Computed values

L10 AuCu [P4/mmm, #123], (101) slab by r²SCAN → WF 5.0 eV
molybdenum(III) oxide [R-3c, #167], (01-12) slab by r²SCAN → WF 3.9 eV
Sb4Sc5Te [I4/m, #87], (110) slab, terminated by a half-occupied layer of ScTe over ScSb by r²SCAN+rVV10 → WF 3.7 eV
ordered Zr0.5Ti0.5CrGe [P4/nmm, #129], (001) slab by r²SCAN → WF 3.5 eV